rev-vdW-DF2 predicts that Zr4NiPd3Bi4 (space group Fmm2) has a unit cell volume (Z = 4) of 1135 Å³.
DFT (LDA) gives SrLa (space group Pm-3m) a unit cell volume of 79.32 Å³, a number of atoms in the cell of 2 and a volume per atom of 39.66 Å³.